First-principles data

ZnTe–ZnSe mixed crystal with 11% ZnSe and P impurities at a density of 10^17.62 cm⁻³ (growth conditions: 1000 °C, anion share 0.27); VASP (PBEsol) (remark: in holes, at the solubility limit); log10 of the doping limit in cm⁻³: 20.22
BAs containing 10^19 Be atoms/cm³, grown at 900 °C and anion richness 0 (0 = anion-poor, 1 = anion-rich); our DFT code (r²SCAN) (remark: in holes, at the solubility limit); log10 of the doping limit in cm⁻³: 19.52
WSe$_{2}$ containing 10^20 Nb atoms/cm³, grown at 1100 °C and anion richness 0.75 (0 = anion-poor, 1 = anion-rich); our DFT code (r²SCAN) (remark: in holes, at the solubility limit); log10 of the doping limit in cm⁻³: 21.08
BP containing 10^19 Be atoms/cm³, grown at 800 °C and anion richness 0.5 (0 = anion-poor, 1 = anion-rich); VASP (PBEsol) (remark: in holes, at the solubility limit); log10 of the doping limit in cm⁻³: 18.62
silver-doped SnS with a dopant concentration of 10^19.7 cm⁻³, annealed at 350 °C after growth at 500 °C, an anion share of 1 and a hydrogen partial pressure of 10^−4 bar; our DFT code (r²SCAN) (remark: hydrogen from H2 or its compound with the anion, whichever gives it the lower chemical potential; in holes, at the solubility limit); log10 of the doping limit in cm⁻³: 20.09
GaP containing 10^18.95 Zn atoms/cm³, grown at 1000 °C and anion richness 0.45 (0 = anion-poor, 1 = anion-rich); our DFT code (r²SCAN) (remark: in holes, at the solubility limit); log10 of the doping limit in cm⁻³: 20.30
Ge:Al (N_Al = 10^20.22 cm⁻³, T$_{growth}$ = 900 °C); our DFT code (r²SCAN) (remark: in holes, at the solubility limit); log10 of the doping limit in cm⁻³: 20.84
GaAs containing 10^17.6 Be atoms/cm³, grown at 600 °C and anion richness 1 (0 = anion-poor, 1 = anion-rich); VASP (PBEsol with hybrid band edges) (remark: in holes, at the solubility limit); log10 of the doping limit in cm⁻³: 19.28
WS$_{2}$ containing 10^20 Nb atoms/cm³, grown at 1100 °C and anion richness 0.9 (0 = anion-poor, 1 = anion-rich); HSE06 defect energies with mass action (remark: in holes, at the solubility limit); log10 of the doping limit in cm⁻³: 20.69
SnSe containing 10^19 In atoms/cm³, grown at 500 °C and anion richness 1 (0 = anion-poor, 1 = anion-rich); VASP (PBEsol) (remark: in holes, at the solubility limit); log10 of the doping limit in cm⁻³: 20.08
ZnTe, doped with 10^20.6 cm⁻³ Li, grown at 1000 °C with anion share 1; our DFT code (r²SCAN) (remark: in holes, at the solubility limit); log10 of the doping limit in cm⁻³: 20.51
carbon-doped GaP with a dopant concentration of 10^18.1 cm⁻³, annealed at 500 °C after growth at 1000 °C, an anion share of 0.2 and a hydrogen pressure of 10^−2 bar; our DFT code (r²SCAN) (remark: in holes, at the solubility limit); log10 of the doping limit in cm⁻³: 16.14
Ge:Ga (N_Ga = 10^20.5 cm⁻³, T$_{growth}$ = 750 °C); VASP (PBEsol with hybrid band edges) (remark: in holes, at the solubility limit); log10 of the doping limit in cm⁻³: 20.54
SnS containing 10^19.95 Na atoms/cm³, grown at 700 °C and anion richness 1 (0 = anion-poor, 1 = anion-rich); HSE (33% exact exchange) defect energies in mass action (remark: in holes, at the solubility limit); log10 of the doping limit in cm⁻³: 20.23
GaP–GaAs mixed crystal with 26% GaAs and Be impurities at a density of 10^17.18 cm⁻³ (growth conditions: 900 °C, anion share 0.15); our DFT code (r²SCAN) (remark: in holes, at the solubility limit); log10 of the doping limit in cm⁻³: 19.86
700 °C-annealed BAs with a BP content of 40% and beryllium doping of 10^17.3 cm⁻³ (growth conditions: 900 °C, anion share 0.5, 10^−1 bar hydrogen); VASP (PBEsol with hybrid band edges) (remark: in holes, at the solubility limit); log10 of the doping limit in cm⁻³: 18.78
diamond (C), doped with 10^19.65 cm⁻³ B, grown at 1700 °C; VASP (PBEsol with hybrid band edges) (remark: in holes, at the solubility limit); log10 of the doping limit in cm⁻³: 17.76
SnS–SnSe mixed crystal with 50% SnSe and Na impurities at a density of 10^19.1 cm⁻³ (growth conditions: 450 °C, anion share 1); our DFT code (r²SCAN) (remark: in holes, at the solubility limit); log10 of the doping limit in cm⁻³: 20.35
400 °C-annealed GaSb with an AlSb content of 14% and zinc doping of 10^19.3 cm⁻³ (growth conditions: 600 °C, anion share 0.9, 10^−1 bar hydrogen); our DFT code (r²SCAN) (remark: in holes, at the solubility limit); log10 of the doping limit in cm⁻³: 20.73
GaAs alloyed with 40% GaP, co-doped with 10^17.9 cm⁻³ Be and 10^20.5 cm⁻³ Sb and grown at 1000 °C with an anion share of 0.5; VASP (PBEsol with hybrid band edges) (remark: in holes, at the solubility limit); log10 of the doping limit in cm⁻³: 19.87
Ge with 25% Si, doped with 10^19.45 cm⁻³ In, grown at 900 °C; VASP (PBEsol with hybrid band edges) (remark: in holes, at the solubility limit); log10 of the doping limit in cm⁻³: 18.73
GaSb containing 10^18.92 Cd atoms/cm³, grown at 400 °C and anion richness 0.7 (0 = anion-poor, 1 = anion-rich); VASP (PBEsol with hybrid band edges) (remark: in holes, at the solubility limit); log10 of the doping limit in cm⁻³: 19.31
ZnTe–CdTe mixed crystal with 10% CdTe and As impurities at a density of 10^17.5 cm⁻³ (growth conditions: 500 °C, anion share 0.4); our DFT code (r²SCAN) (remark: in holes, at the solubility limit); log10 of the doping limit in cm⁻³: 19.43
AlSb containing 10^19.7 Zn atoms/cm³, grown at 900 °C and anion richness 0.7 (0 = anion-poor, 1 = anion-rich); VASP (PBEsol with hybrid band edges) (remark: in holes, at the solubility limit); log10 of the doping limit in cm⁻³: 20.00
Si:Ga (N_Ga = 10^20.4 cm⁻³, T$_{growth}$ = 400 °C); VASP (PBEsol with hybrid band edges) (remark: in holes, at the solubility limit); log10 of the doping limit in cm⁻³: 17.40
CdTe containing 10^18.3 P atoms/cm³, grown at 1000 °C and anion richness 0.2 (0 = anion-poor, 1 = anion-rich); HSE (33% exact exchange) defect energies in mass action (remark: in holes, at the solubility limit); log10 of the doping limit in cm⁻³: 18.77